First-principles data

compound & symmetry & theory & result \\
\hline
trigonal CaNi₂AgZn₂ & P-3m1 & HSE03 & unit cell volume (6 atoms) 102.1 Å³; volume per atom 17.02 Å³ \\
tetragonal TiAu₄Al₃ & P4/mmm & r²SCAN+SOC & unit cell volume (Z = 1) 129.2 Å³ \\
trigonal ordered Cd₀.₂₅Zn₀.₇₅O & P3m1 & DFT-PBE & volume of the conventional unit cell 107.8 Å³; number of atoms in the cell 8 \\
elpasolite Cs₂NaBiF₆ & Fm-3m & PBE+U & unit-cell volume (40 atoms) 791.5 Å³; volume per atom 19.79 Å³ \\
trigonal La₅LuO₉ & P3m1 & MACE-MPA-0+D3(BJ) (machine-learned potential) & unit cell volume (15 atoms) 232.4 Å³; volume per atom 15.50 Å³ \\
Na2MnFeO4 & P2/m & r²SCAN+U & volume of the unit cell (Z = 1) 84.72 Å³ \\
cubic LaHf & Pm-3m & DFT-HSE06 & unit cell volume 57.57 Å³; number of atoms in the cell 2 \\
rhombohedral BiInO₃ & R3c & DFT-PBEsol & conventional cell volume (hexagonal axes, 30 atoms) 430.2 Å³ \\
monoclinic Zn₂ZrTi₃O₁₀ & Cm & DFT-PBEsol & volume of the conventional unit cell 380.1 Å³; number of formula units Z 2; volume per atom 11.88 Å³ \\
CuGaSn2O6 & R3 & DFT-r2SCAN & volume of the unit cell (hexagonal axes) 339.0 Å³; number of atoms in the cell 30; volume per atom 11.30 Å³ \\
rhombohedral RuNiGe₄ & R-3m & DFT-PBE & cell volume V (hexagonal axes, Z = 3) 304.2 Å³ \\
rhombohedral Be₂Zn₃Se₃Te₂ & R3m & SevenNet-0 (machine-learned potential) & volume of the unit cell (hexagonal axes, 30 atoms) 697.2 Å³; volume per atom 23.24 Å³ \\
monoclinic Ga₂Al₄P₃Sb₃ & Pm & PET-OMat-S (machine-learned potential) & unit cell volume (12 atoms) 302.6 Å³; volume per atom 25.22 Å³ \\
alpha-BaAl₂Ge₂ & - & DFT-r2SCAN & cell volume 482.2 Å³; number of atoms in the cell 20; volume per atom 24.11 Å³ \\
hexagonal LaMg₁₅Hf₁₅VB₆₄ & P6/mmm & DFT-r2SCAN & volume of the conventional unit cell (Z = 1) 955.2 Å³; volume per atom 9.950 Å³ \\
ZrPd2In5 & I4/mmm & PET-OMat-S (machine-learned potential) & unit cell volume (Z = 2) 329.9 Å³ \\
In4SeS7 & Cm & r²SCAN+D3(BJ) & unit cell volume (24 atoms) 554.2 Å³ \\
Ta5Nb3 & Im-3m & DFT-HSE06 & unit-cell volume 288.1 Å³; number of atoms in the cell 16 \\
trigonal ordered CdSe₀.₅Te₀.₅ & P3m1 & PET-OMat-S (machine-learned potential) & cell volume V (4 atoms) 132.2 Å³; volume per atom 33.06 Å³ \\
LiBe2F5 & C2221 & r²SCAN+rVV10 & cell volume 348.2 Å³; number of atoms in the cell 32 \\
orthorhombic Ta₂WMoN₄ & Pmm2 & DFT-r2SCAN & unit cell volume 83.59 Å³; number of formula units Z 1 \\
rhombohedral Cd₆ZnSe₇ & R3m & DFT-HSE06 & unit-cell volume (hexagonal axes, 42 atoms) 1182 Å³ \\
Na3MnThCl9 & R-3 & r²SCAN+U+rVV10 & cell volume V (hexagonal axes, Z = 6) 2152 Å³ \\
tetragonal ZnGa₂GeAs₄ & I-42m & DFT-r2SCAN & unit-cell volume (Z = 2) 362.2 Å³ \\
rhombohedral GdBiS₃ & R3c & r²SCAN+rVV10 & cell volume (hexagonal axes) 797.4 Å³; number of formula units Z 6 \\
Y2ZnSnO6 & C2/m & DFT-PBEsol & cell volume V 247.3 Å³; number of formula units Z 2 \\
InGaSb2 & C222 & DFT-PBE & volume of the unit cell (24 atoms) 643.0 Å³ \\
monoclinic SrAl₄O₇ & C2/c & DFT-r2SCAN & unit cell volume (Z = 4) 627.8 Å³; volume per atom 13.08 Å³ \\
BaPbTi2O6 & P4/mmm & DFT-r2SCAN & volume of the conventional unit cell 124.6 Å³; number of formula units Z 1 \\
Sr2Mn2OSe2F2 & I4/mmm & DFT-r2SCAN & volume of the conventional unit cell (Z = 2) 323.5 Å³; volume per atom 17.97 Å³ \\
Cu2Au4GaSb & R-3m & DFT-r2SCAN & volume of the unit cell (hexagonal axes, Z = 3) 413.5 Å³ \\
monoclinic Ni₄SnGe₃ & P2₁/m & DFT-r2SCAN & unit-cell volume 228.8 Å³; number of formula units Z 2 \\